First-principles data

| formula | symmetry | theory | k²_max (thickness-shear mode) [%] | maximum e_31,f of a clamped film [C/m²] | energy harvesting figure of merit in the optimum orientation [GPa] |
|---|---|---|---|---|---|
| NaH2PO4·H2O | Pna21 | r2SCAN | 0.6 | 0.06 | 0.08 |